{"formula": "TlRbLa2O4", "sg": "No. 187", "xc": "OFR2", "remark": "doubtful", "effective mass of electrons [mₑ]": 1.07}
{"formula": "Na2LiNp3Se6", "sg": "No. 12", "case": "recoil-free γ-ray resonance absorption by neptunium-237", "xc": "r2SCAN+rVV10", "average isomer shift relative to NpAl2 [mm/s]": 23}
{"formula": "SnWO4", "sg": "P21/c", "case": "electrons", "xc": "HSE06 + spin-orbit coupling", "Seebeck coefficient at 900 K and a carrier concentration of 1e+18 cm⁻³ [uV/K]": -780, "Seebeck coefficient at 900 K and a carrier concentration of 1e+19 cm⁻³ [uV/K]": -581, "Seebeck coefficient at 900 K and a carrier concentration of 1e+20 cm⁻³ [uV/K]": -383, "Seebeck coefficient at 900 K and a carrier concentration of 1e+21 cm⁻³ [uV/K]": -190}
{"formula": "Y2VO4(AsO4)", "sg": "I-4m2", "case": "at 600 K", "xc": "DFT (r2SCAN)", "cubic anharmonic force as a percentage of the harmonic force at classical thermal displacements": 20, "100 × τ_4ph⁻¹/τ_total⁻¹ for heat-carrying modes": 12, "wave-like tunneling share of κL in percent": 13}
{"formula": "Sc2Ni2Be", "sg": "C2/c", "xc": "DFT (r2SCAN)", "atomic volume [Å³/atom]": 14.6}
{"formula": "C16H10N4", "sg": "P21/c", "xc": "r2SCAN+rVV10", "formation energy relative to the convex hull [meV atom⁻¹]": 224, "cohesive energy [eV atom⁻¹]": 5.47, "crystal density [g/cm^3]": 1.54}
{"formula": "Y4Rh9Ge5", "sg": "No. 166", "case": "(10-14) surface, outermost layer half a layer of Y, subsurface Ge", "xc": "DFT (r2SCAN)", "work function Φ [eV]": 4.40}
{"formula": "RbCu2VS4", "sg": "No. 40", "case": "chlorine at the sulfur position (Cl_S) (next to 2 Cu and 1 V), 1-in-16 replacement", "xc": "DFT (r2SCAN)", "substitution energy E_sub [eV]": 0.14}
{"formula": "SbOF3", "sg": "No. 2", "case": "CB electrons", "xc": "r2SCAN + spin-orbit coupling", "Seebeck coefficient at 600 K and a carrier concentration of 1e+18 cm⁻³ [uV/K]": -542, "Seebeck coefficient at 600 K and a carrier concentration of 1e+19 cm⁻³ [uV/K]": -345, "Seebeck coefficient at 600 K and a carrier concentration of 1e+20 cm⁻³ [uV/K]": -162, "Seebeck coefficient at 600 K and a carrier concentration of 1e+21 cm⁻³ [uV/K]": -45}
{"formula": "Sn2SeTe", "sg": "No. 31", "case": "[100] axis strained uniaxially by +0.8%", "xc": "r2SCAN+rVV10", "lattice constant a [Å]": 4.306, "lattice parameter b [Å]": 11.90, "unit-cell parameter c [Å]": 4.698, "crystal density [g/cm^3]": 6.128, "average distance from each atom to its closest neighbor [Å]": 2.848, "d_min(Sn–first shell) [Å]": 2.734}
{"formula": "SrN2", "sg": "C2/c", "xc": "DFT (r2SCAN)", "mean Bader effective charge QB of Sr [e]": 1.51, "mean Bader effective charge QB of N [e]": -0.75}
{"formula": "RhTi23O48", "sg": "No. 8", "xc": "r2SCAN+U", "remark": "the magnetic order is undecided", "max. atomic moment [μB]": 0.45}
{"formula": "InB6Sb7", "sg": "R3", "xc": "SevenNet-0+D3(BJ) (machine-learned potential)", "atomic volume [Å³/atom]": 19.4}
{"formula": "Rh4Zn3Al", "sg": "No. 229", "case": "(211) surface", "xc": "DFT (PBEsol)", "surface energy [J m-2]": 2.37}
{"formula": "MgIrZn", "sg": "No. 74", "xc": "DFT (r2SCAN)", "Vzz(Mg) [×10²¹ V/m²]": 0.90, "asymmetry parameter η of the Mg EFG tensor": 0.68, "absolute value of eQV_zz/h at the magnesium nucleus [MHz]": 4.31, "highest Mg NQR frequency [MHz]": 1.20, "Vzz(Zn) [×10²¹ V/m²]": -11.3, "asymmetry parameter η of the Zn EFG tensor": 0.92}
{"formula": "Ca2MgAsP", "sg": "Cmc21", "xc": "r2SCAN + spin-orbit coupling", "S_undoped(900 K) [uV/K]": -456}
{"formula": "MgAu5Hg2", "sg": "No. 139", "xc": "hybrid DFT (HSE06)", "computed energy band gap [eV]": 0.00}
{"formula": "Zr2TiInC", "sg": "No. 123", "xc": "DFT (r2SCAN)", "d ln μ/d ln V of the magnetic moment μ": 2.55, "B [GPa]": 139}
{"formula": "TaMoN2", "sg": "No. 187", "xc": "DFT (r2SCAN)", "net magnetization [Bohr magnetons per atom]": 0.00}
{"formula": "Cd3Zn5S4Se4", "sg": "No. 156", "xc": "DFT (PBEsol)", "reciprocal of the direction-averaged inverse hole effective mass [mₑ]": 0.336}
{"formula": "SrCO3", "sg": "No. 160", "xc": "PBEsol+D3(BJ)", "Debye temperature ΘD from the average sound velocity [K]": 414.8}
{"formula": "Rb2TeSe2", "sg": "No. 36", "xc": "r2SCAN+rVV10", "rubidium phonon band centre [cm⁻¹]": 74, "tellurium phonon band centre [cm⁻¹]": 100, "selenium phonon band centre [cm⁻¹]": 107}
{"formula": "Sr4Ti2MoRuO12", "sg": "No. 139", "xc": "DFT (r2SCAN)", "atomic volume [Å³/atom]": 12.1}
{"formula": "Pr2H2Br3Cl", "sg": "No. 156", "xc": "hybrid DFT (HSE06)", "remark": "4f levels left out", "computed energy band gap [eV]": 4.73}